Calculated properties

| crystal | space group | case | method | result |
|---|---|---|---|---|
| zinc blende InP | No. 216 | +1.2% uniaxial strain along [110] | PET-MAD-S 1.6 (machine-learned potential) | strain-induced change in total energy 0.741 meV/atom; tension-positive uniaxial stress 0.867 GPa |
| C54-TiSi2 | - | +1% biaxial strain in the (001) plane | MACE-MPA-0 (machine-learned potential) | strain-induced change in total energy 2.305 meV/atom; mean in-plane stress σ_∥ (positive = tensile) 2.629 GPa |
| zinc blende GaAs | - | +3% biaxial strain in the (001) plane | GFN1-xTB (tight binding) | strain-induced change in total energy 10.27 meV/atom; mean in-plane stress σ_∥ (positive = tensile) 2.198 GPa |
| zinc blende CdTe | - | -1.5% biaxial strain in the (001) plane | revPBE+D3(BJ) | strain-induced change in total energy 1.725 meV/atom; mean in-plane stress σ_∥ (positive = tensile) -0.548 GPa |
| SiGe | No. 51 | -1% biaxial strain in the (001) plane | LAK | strain-induced change in total energy 2.348 meV/atom; mean in-plane stress σ_∥ (positive = tensile) -1.715 GPa |
| InAl2PAs2 | No. 119 | +0.75% biaxial strain in the (001) plane | PET-OMat-S (machine-learned potential) | strain-induced change in total energy 0.799 meV/atom; mean in-plane stress σ_∥ (positive = tensile) 0.693 GPa |
| rhombohedral Sb | No. 166 | +2% biaxial strain in the (0001) plane, other dimensions held | SevenNet-0 (machine-learned potential) | strain-induced change in total energy 6.392 meV/atom; mean in-plane stress σ_∥ (positive = tensile) 1.491 GPa |
| delafossite AgInO2 | - | -1% biaxial strain in the (0001) plane | PET-MAD-S 1.6+D3(BJ) (machine-learned potential) | strain-induced change in total energy 1.865 meV/atom; mean in-plane stress σ_∥ (positive = tensile) -2.092 GPa |
| rutile SnO2 | No. 136 | -3% biaxial strain in the (001) plane | r²SCAN+D3(BJ) | strain-induced change in total energy 24.79 meV/atom; mean in-plane stress σ_∥ (positive = tensile) -10.89 GPa |
| zinc-blende BP | F-43m | +3% biaxial strain in the (001) plane, other dimensions held | PET-OMat-S (machine-learned potential) | strain-induced change in total energy 23.55 meV/atom; mean in-plane stress σ_∥ (positive = tensile) 10.14 GPa |
| MgZnO2 | P4/mmm | +0.8% biaxial strain in the (110) plane | WC | strain-induced change in total energy 1.026 meV/atom; mean in-plane stress σ_∥ (positive = tensile) 2.114 GPa |
| orthorhombic WP2 | - | +1% biaxial strain in the (100) plane, other dimensions held | CHGNet 0.3.0 (machine-learned potential) | strain-induced change in total energy 2.203 meV/atom; mean in-plane stress σ_∥ (positive = tensile) 2.339 GPa |
| Pt-Pd-Au compound PtPdAu6 | No. 123 | +1.2% biaxial strain in the (001) plane | MACE-MPA-0 (machine-learned potential) | strain-induced change in total energy 1.431 meV/atom; mean in-plane stress σ_∥ (positive = tensile) 1.052 GPa |
| SnGeSi2O8 | P1 | +1.5% biaxial strain in the (001) plane | r2SCAN meta-GGA | strain-induced change in total energy 1.622 meV/atom; mean in-plane stress σ_∥ (positive = tensile) 1.347 GPa |
| scandium aluminum nitride ScAlN2 | No. 123 | -1% uniaxial strain along [110] | CHGNet 0.3.0 (machine-learned potential) | strain-induced change in total energy 0.543 meV/atom; tension-positive uniaxial stress -1.851 GPa |
| B2NP | P3m1 | +3.6% shear strain between [11-20] and [1-100] | GFN1-xTB (tight binding) | strain-induced change in total energy 6.321 meV/atom; σ_shear 6.230 GPa |
| 2H-SiC | - | -0.8% biaxial strain in the (11-20) plane | r²SCAN+D4 | strain-induced change in total energy 2.611 meV/atom; mean in-plane stress σ_∥ (positive = tensile) -4.809 GPa |
| rock salt MgS | No. 225 | -1.5% uniaxial strain along [110] | SevenNet-0 (machine-learned potential) | strain-induced change in total energy 1.215 meV/atom; tension-positive uniaxial stress -1.479 GPa |
| rubidium manganese selenide Rb2MnSe2 | No. 72 | -1.2% biaxial strain in the (100) plane | PET-OMat-S (machine-learned potential) | strain-induced change in total energy 1.002 meV/atom; mean in-plane stress σ_∥ (positive = tensile) -0.395 GPa |
| ZnO | F-43m | +4.5% biaxial strain in the (111) plane, other dimensions held | DFT (PBEsol) | strain-induced change in total energy 44.44 meV/atom; mean in-plane stress σ_∥ (positive = tensile) 12.47 GPa |
| indium aluminum nitride InAlN2 | No. 156 | -3.6% biaxial strain in the (10-10) plane, other dimensions held | DFT (PBE) | strain-induced change in total energy 42.68 meV/atom; mean in-plane stress σ_∥ (positive = tensile) -15.31 GPa |
| wurtzite ZnS | - | +3% biaxial strain in the (0001) plane, other dimensions held | Stillinger-Weber (force field) | strain-induced change in total energy 16.97 meV/atom; mean in-plane stress σ_∥ (positive = tensile) 4.548 GPa |
| Ti4HfCN4 | R3m | -2.25% biaxial strain in the (0001) plane, other dimensions held | PET-OMAD-S (machine-learned potential) | strain-induced change in total energy 19.14 meV/atom; mean in-plane stress σ_∥ (positive = tensile) -14.72 GPa |
| sodium zinc arsenide NaZnAs | No. 129 | -1.5% biaxial strain in the (001) plane | DFT (PBEsol) | strain-induced change in total energy 3.382 meV/atom; mean in-plane stress σ_∥ (positive = tensile) -1.670 GPa |
| CuAu-ordered InGaP2 | No. 115 | +1.5% biaxial strain in the (001) plane | LAK | strain-induced change in total energy 3.426 meV/atom; mean in-plane stress σ_∥ (positive = tensile) 1.407 GPa |
| titanium niobium silicide TiNbSi4 | No. 22 | -0.75% biaxial strain in the (001) plane | PET-OMat-S (machine-learned potential) | strain-induced change in total energy 1.786 meV/atom; mean in-plane stress σ_∥ (positive = tensile) -2.605 GPa |
| SnSi2O6 | No. 21 | -1.5% biaxial strain in the (100) plane | rigid-ion Morse (force field) | strain-induced change in total energy 3.479 meV/atom; mean in-plane stress σ_∥ (positive = tensile) -2.197 GPa |
| InAlPAs | P3m1 | +0.75% biaxial strain in the (0001) plane | AM05 | strain-induced change in total energy 1.201 meV/atom; mean in-plane stress σ_∥ (positive = tensile) 1.088 GPa |
| wurtzite InN | No. 186 | -0.8% biaxial strain in the (0001) plane | GFN1-xTB (tight binding) | strain-induced change in total energy 0.924 meV/atom; mean in-plane stress σ_∥ (positive = tensile) -1.073 GPa |
| beryllium telluride BeTe | No. 216 | +3.6% biaxial strain in the (110) plane, other dimensions held | PET-MAD-S 1.6 (machine-learned potential) | strain-induced change in total energy 23.68 meV/atom; mean in-plane stress σ_∥ (positive = tensile) 4.316 GPa |
| theta-TaN | P-6m2 | +1.5% uniaxial strain along [1-100] | PET-OMat-S (machine-learned potential) | strain-induced change in total energy 4.308 meV/atom; tension-positive uniaxial stress 8.326 GPa |
| lutetium gold germanide LuAuGe | No. 186 | +1% uniaxial strain along [0001] | DFT (PBEsol) | strain-induced change in total energy 0.904 meV/atom; tension-positive uniaxial stress 1.402 GPa |